Compound; Space group; Method; Result
SnInAu; Pmn2₁; PBEsol; "unit-cell volume (Z = 2) 143.3 Å³; volume per atom 23.88 Å³"
CoTa₅; C2/m; r2SCAN; "unit-cell volume 200.4 Å³; number of formula units Z 2"
AuAg; Pmma; PBEsol; "unit cell volume 67.22 Å³; number of formula units Z 2"
Ag2HgGeS4; Pc; r²SCAN+rVV10; unit-cell volume (16 atoms) 364.0 Å³
NbPt3; Pmmn; PBEsol; "conventional cell volume 122.8 Å³; number of atoms in the cell 8"
LiGe2N3; Cmc21; r2SCAN; "unit-cell volume 265.4 Å³; number of atoms in the cell 24; volume per atom 11.06 Å³"
PbSi₇C₈; P3m1; PET-OMat-S (machine-learned potential); "unit cell volume 182.0 Å³; number of atoms in the cell 16; volume per atom 11.37 Å³"
Ni₂Ir₂GeSi₃; Pm; MS2; cell volume V (8 atoms) 108.0 Å³
Fe₃V₄Hf₃Si₆; P-62m; PBE; "cell volume V 231.5 Å³; number of atoms in the cell 16"
Bi₂PtZr₃Hf₃; P-62m; r2SCAN; unit cell volume (9 atoms) 201.2 Å³
W₂ZrO₇; P-1; r²SCAN+rVV10; cell volume (Z = 8) 946.4 Å³
VTi₂N₃; I4/mmm; r2SCAN; "unit-cell volume 111.1 Å³; number of atoms in the cell 12"
CSi3O8; C2/m; MACE-MPA-0 (machine-learned potential); unit cell volume (24 atoms) 195.0 Å³
FeCo; Cmmm; EAM (force field); "cell volume V (Z = 2) 45.41 Å³; volume per atom 11.35 Å³"
perovskite NiKF₃; -; revPBE+D3; "conventional cell volume 67.10 Å³; number of formula units Z 1; volume per atom 13.42 Å³"
Co₂CaSbO₆; R3; r2SCAN; volume of the conventional unit cell (hexagonal axes, 30 atoms) 336.6 Å³